At the r²SCAN+rVV10 level, tetragonal BaNi2Sb2 (I4/mmm) shows a total magnetic moment per atom of 0.00 μ_B/atom. At the GGA-PBEsol level, cubic BAs (F-43m) shows a cell length a of 4.778 Å, a density of 5.222 g/cm^3, an average distance from each atom to its closest neighbor of 2.069 Å and an average nearest-neighbor distance around As (CN = 4) of 2.069 Å. As measured, BAs (F-43m) has a = 4.777 Å (cubic, 298 K) and a density of 5.22 g/cm³ (zincblende, 300 K).